Computed values

Formula	Symmetry	Method	Remark	Result
Ba2ScWO6	Fm-3m	GGA-PBE	-	volume of the unit cell 558.4 Å³; number of atoms in the cell 40
hexagonal SiC (carborundum)	P6₃/mmc	GGA-PBE	-	unit-cell volume (Z = 2) 33.93 Å³; volume per atom 8.484 Å³
triclinic CaP₃ (calcium triphosphide)	P-1	r2SCAN+rVV10	-	unit cell volume (8 atoms) 159.8 Å³; volume per atom 19.98 Å³
tetragonal GdNi₂In₇	I4/mmm	PBE+U	-	unit cell volume (Z = 2) 443.6 Å³
orthorhombic CsRhTiO₄	Pmmn	r2SCAN+rVV10	-	cell volume V (Z = 4) 429.8 Å³
orthorhombic PtNiCuRu	Pmmm	vdW-DF3-opt1	-	volume of the unit cell (4 atoms) 50.88 Å³; volume per atom 12.72 Å³
Ta4MnRu	Pmmn	PET-OMat-S (machine-learned potential)	-	unit cell volume (Z = 2) 194.3 Å³
SiH4	C2/c	rev-vdW-DF2	-	unit cell volume (Z = 4) 250.8 Å³; volume per atom 12.54 Å³
ZrTi2O	Imma	r2SCAN+D3(BJ)-ATM	doubtful: the cells may differ in a second way, such as a distortion that only some of them made, so their differences needn't come from the stated change	conventional cell volume 236.1 Å³; number of formula units Z 4
trigonal Sr₄Ir₂O₉	P321	r²SCAN	-	unit-cell volume (Z = 3) 656.5 Å³
orthorhombic TiNbNi₆	Pmm2	r²SCAN	-	conventional cell volume (8 atoms) 93.92 Å³
orthorhombic HfPtSi₂	Pmn2₁	MACE-MPA-0 (machine-learned potential)	-	conventional cell volume 124.0 Å³; number of atoms in the cell 8; volume per atom 15.50 Å³
rhombohedral SrLa₃Al₄O₁₂	R-3m	r²SCAN	-	cell volume (hexagonal axes) 653.4 Å³; number of formula units Z 3
MgHfPd2	Fm-3m	AM05	-	unit cell volume 266.1 Å³; number of formula units Z 4
tetragonal BaNi₂Ti₂O₇	I4/mmm	r2SCAN+rVV10	not the ground state	cell volume 265.0 Å³; number of formula units Z 2
tetragonal Ag₃Cu	I4/mmm	TM	-	unit cell volume 123.8 Å³; number of formula units Z 2; volume per atom 15.48 Å³